Simulation summary

| crystal | symmetry | case | theory | result |
|---|---|---|---|---|
| cubic ZnSe(100) on a tetragonal Cu$_2$ZnGeSe$_4$(001) substrate | - | - | r2SCAN+rVV10 with HSE06 band edges | valence-band offset (film minus the substrate) -0.0256 eV; conduction-band offset (film minus the substrate) 1.52 eV |
| intermetallic Pd$_3$Cu$_2$Au$_4$Sn | Cmmm | - | r2SCAN+rVV10 | density 14.40 g/cm³; energy relative to competing phases 28 meV per atom; cohesive energy (E$_{coh}$) 4.24 eV per atom; DOS(E$_F$) 0.26 per eV per atom |
| rubidium iridium fluoride (RbIrF$_5$) | C2/c | - | r2SCAN | electric field gradient V$_{zz}$ at Rb 1.13 ×10²¹ V/m²; η of the EFG at Rb 0.65; size of the Rb NMR quadrupolar coupling C$_Q$ 3.65 MHz; Rb NQR frequency ν$_{NQR}$ (highest line) 1.95 MHz |
| EuZn5 | P6/mmm | neutral Zn vacancy, site 2c at 1/3 2/3 0, Zn-rich | r2SCAN | defect formation enthalpy ΔH$_f$ 0.9 eV |